Calculated properties

We ran DFT (r2SCAN) on Cd4K3F12 [#204] and found that its interband ε2 (0.5 eV) is 0.84, its interband ε2 (0.75 eV) is 0.23, its interband ε2 (1 eV) is 0.09, its interband ε2 (1.25 eV) is 0.23, its interband ε2 (1.5 eV) is 0.41 and its interband ε2 (2 eV) is 0.28.
When La3SnN [P63/mmc] is calculated with r2SCAN+rVV10, the interband ε2 (3 eV) is 9.6 and the interband ε2 (5 eV) is 11.
We ran DFT (r2SCAN) on Ir2MnHf4 [#166] and found that its interband ε2 (0.5 eV) is 22, its interband ε2 (0.75 eV) is 22, its interband ε2 (1 eV) is 18, its interband ε2 (1.25 eV) is 16, its interband ε2 (1.5 eV) is 17 and its interband ε2 (2 eV) is 17.
When ZnCu2Ta [#123] is calculated with DFT (r2SCAN), the interband ε2 (0.5 eV) is 53, the interband ε2 (0.75 eV) is 44, the interband ε2 (1 eV) is 25, the interband ε2 (1.25 eV) is 13, the interband ε2 (1.5 eV) is 8.6 and the interband ε2 (2 eV) is 6.4.
We ran DFT (r2SCAN) on Ca2MgNi2 [Immm] and found that its interband ε2 (0.5 eV) is 26, its interband ε2 (0.75 eV) is 39, its interband ε2 (1 eV) is 25, its interband ε2 (1.25 eV) is 22, its interband ε2 (1.5 eV) is 20 and its interband ε2 (2 eV) is 17.
We ran r2SCAN+rVV10 on Zr2Te2Se [P-3m1] and found that its interband ε2 (3 eV) is 15 and its interband ε2 (5 eV) is 6.4.
When Pt3Pd4P2 [#2] is calculated with DFT (r2SCAN), the interband ε2 (0.5 eV) is 72, the interband ε2 (0.75 eV) is 59, the interband ε2 (1 eV) is 40, the interband ε2 (1.25 eV) is 34, the interband ε2 (1.5 eV) is 26 and the interband ε2 (2 eV) is 18.
We ran DFT (r2SCAN) on Ga3CuLa3Ge2 [#189] and found that its interband ε2 (3 eV) is 17 and its interband ε2 (5 eV) is 6.3.
When Au2AgCa [#123] is calculated with DFT (r2SCAN), the interband ε2 (0.5 eV) is 22, the interband ε2 (0.75 eV) is 33, the interband ε2 (1 eV) is 36, the interband ε2 (1.25 eV) is 23, the interband ε2 (1.5 eV) is 20 and the interband ε2 (2 eV) is 11.
When Bi2Tl5Cs [#71] is calculated with r2SCAN+rVV10, the interband ε2 (0.5 eV) is 18, the interband ε2 (0.75 eV) is 28, the interband ε2 (1 eV) is 30, the interband ε2 (1.25 eV) is 23, the interband ε2 (1.5 eV) is 23 and the interband ε2 (2 eV) is 21.
We ran DFT (r2SCAN) on InIr2Mg8 [#8] and found that its interband ε2 (0.5 eV) is 108, its interband ε2 (0.75 eV) is 62, its interband ε2 (1 eV) is 42, its interband ε2 (1.25 eV) is 30, its interband ε2 (1.5 eV) is 23 and its interband ε2 (2 eV) is 18.
We ran DFT (r2SCAN) on Mn2BaGe2 [#139] and found that its interband ε2 (0.5 eV) is 16, its interband ε2 (0.75 eV) is 13, its interband ε2 (1 eV) is 12, its interband ε2 (1.25 eV) is 13, its interband ε2 (1.5 eV) is 16 and its interband ε2 (2 eV) is 20.
We ran DFT (r2SCAN) on ZnMn3 [#123] and found that its interband ε2 (3 eV) is 10 and its interband ε2 (5 eV) is 9.1.
When AuPt3Sr2Sb4 [#115] is calculated with DFT (r2SCAN), the interband ε2 (3 eV) is 9.3 and the interband ε2 (5 eV) is 7.5.
We ran DFT (r2SCAN) on SrAgZn11 [C2/m] and found that its interband ε2 (3 eV) is 11 and its interband ε2 (5 eV) is 3.3.
We ran DFT (r2SCAN) on AlRuMnTa [#99] and found that its interband ε2 (3 eV) is 18 and its interband ε2 (5 eV) is 13.
When AlInAuCa [#38] is calculated with DFT (r2SCAN), the interband ε2 (3 eV) is 15 and the interband ε2 (5 eV) is 4.5.
When Rh2PdZn4 [I4/mmm] is calculated with DFT (r2SCAN), the interband ε2 (3 eV) is 12 and the interband ε2 (5 eV) is 5.7.
When Ti2Zn2Al [Cmmm] is calculated with DFT (r2SCAN), the interband ε2 (3 eV) is 11 and the interband ε2 (5 eV) is 13.
When KFrSb3 [#69] is calculated with r2SCAN+rVV10, the interband ε2 (0.5 eV) is 6.1, the interband ε2 (0.75 eV) is 4.3, the interband ε2 (1 eV) is 8.2, the interband ε2 (1.25 eV) is 9.3, the interband ε2 (1.5 eV) is 2.9 and the interband ε2 (2 eV) is 3.6.
When Mg2Sc6C [#225] is calculated with DFT (r2SCAN), the interband ε2 (3 eV) is 9.1 and the interband ε2 (5 eV) is 5.0.
We ran DFT (r2SCAN) on Ag2Zn3Al7 [P2/m] and found that its interband ε2 (0.5 eV) is 174, its interband ε2 (0.75 eV) is 108, its interband ε2 (1 eV) is 79, its interband ε2 (1.25 eV) is 64, its interband ε2 (1.5 eV) is 50 and its interband ε2 (2 eV) is 30.
When RhNiSrAs2 [#129] is calculated with DFT (r2SCAN), the interband ε2 (3 eV) is 11 and the interband ε2 (5 eV) is 7.1.
We ran DFT (r2SCAN) on Nb3Hf2MgN6 [#12] and found that its interband ε2 (3 eV) is 7.8 and its interband ε2 (5 eV) is 4.8.